Formula	Space group	System	Functional	Remark	Result	experimental value
V3O7(OH)	P2_1/m	-	r2SCAN+U	-	V/N 11.5 Å³ per atom	-
intermetallic Mg7In4	P-6m2	-	r²SCAN	-	bare plasma frequency ωpl 5.25 eV; r.m.s. Fermi speed 9.24 ×10⁵ m/s; figure of merit ρ0λ 18.1 ×10⁻¹⁶ Ω m²; minimum plasma energy ħω_p 3.92 eV; highest plasma frequency ωp in any direction 7.22 eV; best-axis ρλ 11.1 ×10⁻¹⁶ Ω m²	-
Si2Te	P2/c	-	HSE06+D3	-	theoretical Eg^dir 1.23 eV; crystal density 4.27 g cm⁻³; formation energy with respect to competing phases 87 meV atom⁻¹	-
rubidium calcium cobalt chloride RbCaCoCl5	C2/c	-	r2SCAN+U+rVV10	-	spontaneous magnetization 0.15 T	-
strontium zirconium fluoride SrZrF6	Cmme	keeping the BaZrF6 lattice	PBEsol	-	theoretical smallest direct gap 6.366 eV	-
lithium barium beryllium oxide Li2BaBe4O6	P4/ncc	-	r²SCAN	-	theoretical bandgap 5.84 eV	band gap = 3.8 eV (undoped)
intermetallic FePtNi2	I-4m2	point defect Mo(Fe), 12.5% Mo doping	r²SCAN	-	electronic DOS in a window of about ±0.4 eV centered on the Fermi energy 0.759 states/eV per atom; spin polarization around the Fermi energy -57.01 %; total spin moment ms of the cell 35.59 Bohr magnetons; maximum local spin moment 3.359 Bohr magnetons	-
indium gallium selenide InGa5Se6	Cm	-	HSE06+D3(BJ)	-	formation enthalpy -0.64 eV atom⁻¹	-
gallium nitride GaN	-	(Al(Ga) + F(N)) complex	HSE06	-	transition level ε(0/+2) measured from the VBM 2.56 eV; transition level ε(0/+2) measured down from the CBM 0.64 eV	-
Y5SiTe5	C2/m	-	r2SCAN+rVV10	metallic, and in good metals electrons carry most of the heat	Pugh ratio (K/G) 1.54; speed of longitudinal sound waves 4.30 km s⁻¹; shear-wave speed cs 2.54 km s⁻¹; mean sound speed 2.81 km s⁻¹; T_Debye 268 K; minimum lattice thermal conductivity 0.53 W m-1 K-1	-
yttrium iridium platinum silicide Y2IrPt3Si4	P-4m2	-	r²SCAN	-	L* 72; CIE a* 5; CIE b* 0.00; C* value in CIELAB color space 5	-
barium iridium oxide Ba2Ir3O9	I23	dilute Zn dopant	r²SCAN	it replaces Ir	enthalpy of solution at saturation 1.60 eV; volume difference relative to the pure host 0.4 Å³ per solute atom	-